First-principles data

- wurtzite magnesium selenide: PET-OMat-S (machine-learned potential) volume of the conventional unit cell 107.8 Å³, number of formula units Z 2, volume per atom 26.95 Å³
- AgAuSe2 (space group C2/m): PBEsol volume of the conventional unit cell (8 atoms) 174.7 Å³, volume per atom 21.83 Å³
- CaMgAg4Au (space group I-4m2): BEEF-vdW volume of the conventional unit cell (Z = 2) 294.7 Å³, volume per atom 21.05 Å³
- LiBSiO4 (space group I-4): PBEsol volume of the conventional unit cell (Z = 2) 132.8 Å³
- Sr2ZrTiO6 (space group Pmm2): PBE volume of the conventional unit cell 136.2 Å³, number of formula units Z 1
- KCo2Al9 (space group P6/mmm): optB88-vdW volume of the conventional unit cell (12 atoms) 212.5 Å³
- Y3RhPd2In2Sn (space group Amm2): PET-OMat-S (machine-learned potential) volume of the conventional unit cell 392.9 Å³, number of formula units Z 2, volume per atom 21.83 Å³
- Mg5InAs (space group P4/mmm): r2SCAN+rVV10 volume of the conventional unit cell (7 atoms) 154.9 Å³
- Cu2InSn (space group Amm2): r2SCAN volume of the conventional unit cell 142.4 Å³, number of atoms in the cell 8
- C15 HfV2 (space group Fd-3m): rMS-RPBEl volume of the conventional unit cell (Z = 8) 386.3 Å³, volume per atom 16.10 Å³
- cubic silver(I) phosphate: RPBE volume of the conventional unit cell (Z = 2) 241.6 Å³
- Laves phase CsBi2: HSE06+D3 volume of the conventional unit cell (Z = 8) 857.5 Å³
- CaCoGa5 (space group P4/mmm): r2SCAN volume of the conventional unit cell 119.6 Å³, number of formula units Z 1
- SrAl2HfO6 (space group Imm2): PET-OMat-S (machine-learned potential) volume of the conventional unit cell 211.8 Å³, number of atoms in the cell 20
- Al4NP2Sb (space group Pmm2): PBEsol volume of the conventional unit cell 151.8 Å³, number of atoms in the cell 8, volume per atom 18.97 Å³
- Li2TaNbO6 (space group R3): WC volume of the conventional unit cell (hexagonal axes, 30 atoms) 317.4 Å³
- GdBe2B4O8(BO3) (space group Pna21): r2SCAN volume of the conventional unit cell (76 atoms) 749.4 Å³
- MnFe4Co2Pd (space group P4/mmm): r2SCAN volume of the conventional unit cell 198.5 Å³, number of formula units Z 2
- Sc8Ti13C19 (space group P-3): r2SCAN volume of the conventional unit cell (Z = 1) 478.4 Å³
- Cu4PtAl5 (space group P4/mmm): EAM (force field) (remark: doubtful: it relaxed to a cell whose proportions differ from the given one's by over 8%) volume of the conventional unit cell 147.6 Å³, number of atoms in the cell 10
- Cd2Mg2SSe3 (space group Amm2): PET-MAD-S 1.6 (machine-learned potential) volume of the conventional unit cell 424.8 Å³, number of atoms in the cell 16
- InCu2Sb (space group P4/mmm): PET-OMAD-S (machine-learned potential) volume of the conventional unit cell (Z = 1) 76.10 Å³, volume per atom 19.03 Å³
- C12H12N2Te2 (space group P-1): rVV10 volume of the conventional unit cell (Z = 1) 315.1 Å³, volume per atom 11.25 Å³
- beta-LiAsSe2: r2SCAN+rVV10 volume of the conventional unit cell (Z = 4) 351.4 Å³